Computed values

1. La6NTe5 in C2/m: r²SCAN+rVV10 reflectance (λ = 450 nm) 25 %, reflectance (λ = 550 nm) 19 %, reflectance (λ = 633 nm) 15 %, reflectance (λ = 650 nm) 15 %